Computed values

Task: estimate the r2SCAN result for NiPt6Al (space group Fmmm).
Answer: elastic constant (C44) 80.3 GPa, elastic constant (C55) 64.4 GPa and elastic constant (C66) 109 GPa

Task: estimate the r²SCAN+rVV10 and r²SCAN result for molybdenum trioxide (space group Pc) (remark: signs depend on the cell's orientation).
Answer: piezoelectric stress coefficient (e11) -4.42 C/m², piezoelectric stress coefficient (e12) 1.97 C/m², piezoelectric stress coefficient (e13) 1.25 C/m², piezoelectric stress coefficient (e15) 0.29 C/m², piezoelectric stress coefficient (e24) 4.32 C/m² and piezoelectric stress coefficient (e26) -0.30 C/m²

Task: estimate the r²SCAN+rVV10 result for the rhombohedral B13C2(01-12)/tetragonal BaSrTi2O6(100) [perovskite (110)] interface (remark: this method failed a lab check: work of separation).
Answer: work of separation 2.45 J/m²

Q: What does r2SCAN give for Sr4MgSi2N6 (space group Fddd)?
A: The electron Frohlich coupling is 1.71, the electron polaron binding is 83 meV, the electron polaron mass is 0.52 m_e, the hole Frohlich coupling is 4.35, the hole polaron binding is 219 meV and the mean longitudinal polar phonon is 47 meV.

Task: estimate the MACE-MPA-0 (machine-learned potential) result for Ni4CuAgPb2 (space group Pmm2) (1 + 1 superlattice).
Answer: volume 15.0 Å³/atom

Q: What does r2SCAN give for ScRhAl (space group Imma)?
A: The field gradient Vzz (Sc) is -0.53 ×10²¹ V/m², the field gradient's asymmetry (Sc) is 0.98, the quadrupole coupling size (Sc) is 2.80 MHz, the highest NQR line (Sc) is 0.538 MHz, the field gradient Vzz (Rh) is -10.1 ×10²¹ V/m² and the field gradient's asymmetry (Rh) is 0.73.

Q: What does r2SCAN give for RbKTeO3 (space group P321)?
A: The energy above hull is 0.0 meV/atom, the cohesive energy is 3.69 eV/atom, the density is 3.89 g/cm³ and the formation energy with spin-orbit coupling is -1.619 eV/atom.

Q: What does HSE06 + spin-orbit coupling give for holes in Ca2LaSbO6 (space group P21/c)?
A: The Seebeck coefficient at 300 K (doping 1e+18 per cm³) is 634 μV/K, the Seebeck coefficient at 300 K (doping 1e+19 per cm³) is 437 μV/K, the Seebeck coefficient at 300 K (doping 1e+20 per cm³) is 254 μV/K and the Seebeck coefficient at 300 K (doping 1e+21 per cm³) is 115 μV/K.

Task: estimate the WC result for RuPtNi4Si6 (space group Pmm2).
Answer: formation energy -0.55 eV/atom

Q: What does r²SCAN+U give for SrCeI4 (space group C2/c)?
A: The vibrational free energy (50 K) is 12 meV/atom, the vibrational free energy (100 K) is 3 meV/atom, the vibrational free energy (200 K) is -33 meV/atom, the vibrational free energy (298 K) is -80 meV/atom, the vibrational free energy (600 K) is -271 meV/atom and the vibrational free energy (1000 K) is -584 meV/atom.

Task: estimate the r2SCAN result for NbPd6Ag5 (space group Cmmm).
Answer: colour CIELAB (L*) 85, colour CIELAB (a*) -3, colour CIELAB (b*) 2 and colour CIELAB (C*) 3

Task: estimate the r2SCAN result for KScGe2O6 (space group C2/c).
Answer: mean electron effective mass 0.57 m_e

Q: What does r2SCAN give for CoNi2Cu3Sn6 (space group R-3)?
A: The formation energy is -0.05 eV/atom.

Task: estimate the r2SCAN result for Sc4Pd2PtAg (space group R-3m).
Answer: formation energy -0.86 eV/atom

Q: What does r2SCAN give for Al as a dilute alloying solute in antiperovskite Sc3InN (space group Pm-3m) (remark: it replaces In; with a chemical potential of -1.95 eV for the replaced atom)?
A: The heat of solution from its element is -1.59 eV.

Task: estimate the r²SCAN+rVV10 result for C10H6B2N4F4 (space group C2/m).
Answer: electrons per atom (filled shells, C 2p) 2.8, band centre from the valence band top (filled shells, C 2p) -4.40 eV, electrons per atom (filled shells, H 1s) 0.7, band centre from the valence band top (filled shells, H 1s) -7.03 eV, electrons per atom (filled shells, B 2p) 1.1 and band centre from the valence band top (filled shells, B 2p) -7.08 eV

Q: What does r2SCAN give for Cs4Rb3NaF8 (space group R-3m)?
A: The volume is 23.4 Å³/atom.

Task: estimate the r2SCAN result for Ge7Si9 (space group P1).
Answer: energy above hull 9 meV/atom, cohesive energy 4.31 eV/atom and density 3.73 g/cm³

Q: What does r²SCAN+rVV10 give for Rb2Hg2PdCl8 (space group C2/m)?
A: The rms displacement at 298 K (Pd, a) is 0.128 Å, the rms displacement at 298 K (Pd, b) is 0.120 Å, the rms displacement at 298 K (Pd, c) is 0.131 Å, the rms displacement at 298 K (Cl, a) is 0.148 Å, the rms displacement at 298 K (Cl, b) is 0.190 Å and the rms displacement at 298 K (Cl, c) is 0.166 Å.

Q: What does HSE06 give for tavorite-type LiMn(PO4)F?
A: The computed least direct gap is 3.14 eV.

Task: estimate the r2SCAN result for Ge3SiO8 (space group P3221).
Answer: band gap's slope at 300 K (by vibrations at a fixed lattice) -1.17 meV/K, band gap's zero point shift (by vibrations at a fixed lattice) -682 meV and band gap's shift at 300 K (by vibrations at a fixed lattice) -906 meV

Task: estimate the WC result for L12 TaRh3 (space group Pm-3m) (+2.4% uniaxial strain along [001], other dimensions held).
Answer: density of states within about 0.2 eV of the Fermi level 0.560 states/eV per atom and mean Fermi velocity 5.083 10⁵ m/s

Q: What does r2SCAN give for CdZn2HgSeTe3 (space group Cm) (+2% biaxial strain in the (001) plane, other dimensions held) (remark: without LO-TO splitting)?
A: The highest zone-center phonon frequency is 169 cm-1.

Task: estimate the r2SCAN result for ZrNi2Ir (space group P4/mmm).
Answer: computed band gap 0.00 eV

Q: What does r2SCAN give for Ni14GeSb (space group P4/mmm)?
A: The mean Bader charge (Ni) is -0.04 e, the mean Bader charge (Ge) is 0.14 e and the mean Bader charge (Sb) is 0.35 e.

Task: estimate the r2SCAN result for ZnGa2SeS3 (space group P1) (remark: signs depend on the cell's orientation).
Answer: piezoelectric strain coefficient (d11) 0.5 pC/N, piezoelectric strain coefficient (d12) -0.1 pC/N, piezoelectric strain coefficient (d13) -0.1 pC/N, piezoelectric strain coefficient (d14) -2.0 pC/N, piezoelectric strain coefficient (d15) -0.8 pC/N and piezoelectric strain coefficient (d16) 0.3 pC/N

Task: estimate the r²SCAN with HSE06 band edges result for the point defect C(P) in Zn2SnSiP4 (space group I-4) (in the growth that favours it most).
Answer: formation energy with Fermi level in mid gap 1.94 eV

Task: estimate the MS0 result for Dy2CN2O2 (space group P-3m1) (on the lattice of La2CN2O2).
Answer: computed band gap 0.00 eV

Q: What does LDA give for In2BiP (space group P-4m2)?
A: The shear modulus (Hill average) is 19.64 GPa, the Young's modulus (Hill average) is 52.19 GPa, the elastic constant C11 is 80.67 GPa, the elastic constant C12 is 30.66 GPa, the elastic constant C13 is 40.54 GPa and the elastic constant C33 is 72.18 GPa.

Task: estimate the r2SCAN result for YNi3Si2 (space group P6/mmm).
Answer: volume 13.7 Å³/atom

Q: What does r²SCAN with HSE06 band edges give for the point defect Sc(Cu) in CuScS2 (space group P3m1) (in the growth that favours it most) (remark: further charges may be stable)?
A: The formation energy with Fermi level at valence band top (charge +2) is 0.24 eV.

Q: What does r²SCAN+U give for Li3Mn(PO4)2 (space group C2/c)?
A: The effective density of valence states at 300 K is 1.4e+20 per cm³, the distance to the next valence band of its spin is 0.04 eV and the distance to the valence top of the other spin is 0.63 eV.